## AlB2-type ErSi2
r2SCAN results
states at the Fermi level per eV per atom of its element (Er 5d): 0.62
states at the Fermi level per eV per atom of its element (Si 3p): 0.36

## Y2Rh3Ir2B4 (Fmmm)
r2SCAN results
states at the Fermi level per eV per atom of its element (Y 4d): 0.60
states at the Fermi level per eV per atom of its element (Rh 4d): 0.26
states at the Fermi level per eV per atom of its element (Ir 5d): 0.17
states at the Fermi level per eV per atom of its element (B 2p): 0.14

## NpCoC2 (Amm2, No. 38)
r2SCAN results
states at the Fermi level per eV per atom of its element (Np 6d): 0.099
states at the Fermi level per eV per atom of its element (Np 5f): 0.82
states at the Fermi level per eV per atom of its element (Co 3d): 0.50
states at the Fermi level per eV per atom of its element (C 2p): 0.065

## Zr2Cu2Sn (P4/mbm, No. 127)
r2SCAN results
states at the Fermi level per eV per atom of its element (Zr 4d): 0.77
states at the Fermi level per eV per atom of its element (Cu 3d): 0.12
states at the Fermi level per eV per atom of its element (Sn 5s): 0.014
states at the Fermi level per eV per atom of its element (Sn 5p): 0.077